{"compound": "rhombohedral AuO₂Rb₃", "space_group": "R3̄c, rhombohedral", "method": "PBE", "unit-cell volume (hexagonal axes) [Å³]": 947.1, "number of formula units Z": 6}
{"compound": "tetragonal HgPbSSe", "space_group": "P4/mmm, tetragonal", "method": "r²SCAN", "unit cell volume [Å³]": 100.7, "number of atoms in the cell": 4, "volume per atom [Å³]": 25.18}
{"compound": "TlSc4S3", "space_group": "P63/mmc", "method": "r²SCAN", "unit-cell volume (Z = 2) [Å³]": 310.4}
{"compound": "rhombohedral HgSe₂Sr", "space_group": "R3̄m, rhombohedral", "method": "r²SCAN", "volume of the conventional unit cell (hexagonal axes) [Å³]": 463.3, "number of formula units Z": 3, "volume per atom [Å³]": 38.61}
{"compound": "triclinic AlFSe", "space_group": "P1̄, triclinic", "method": "r2SCAN+D3(BJ)", "cell volume V [Å³]": 113.6, "number of formula units Z": 2}
{"compound": "trigonal Ba₃H₁₂Ir₂", "space_group": "P3̄m1, trigonal", "method": "r²SCAN", "unit-cell volume [Å³]": 231.0, "number of atoms in the cell": 17, "volume per atom [Å³]": 13.59}
{"compound": "hexagonal BaO₃Ti", "space_group": "P6₃mc, hexagonal", "method": "r²SCAN", "volume of the conventional unit cell (Z = 4) [Å³]": 273.2}
{"compound": "fluorite-type H₂Ti", "method": "PBE", "unit cell volume [Å³]": 86.49, "number of atoms in the cell": 12}